Computed values

tetragonal In2LaCa in P4/mmm, No. 123; DFT-r2SCAN; unscreened intraband plasma energy: 4.22 eV; lowest unscreened intraband plasma energy over electric-field directions: 4.14 eV; energy of the lowest plasmon mode: 10.26 eV; −Re(ε)/Im(ε) at a wavelength of 633 nm: 0.32; solar absorptance of an opaque sample: 39 %; visible light transmittance of a 10 nm film: 23 %